DFT results

Formula  Space group  Functional  Colour parameter L*  CIE 1976 a* coordinate  Colour coordinate b*  C* value in CIELAB color space
Cu2Pt2Zr  C2/m  r2SCAN  78  -2  1  2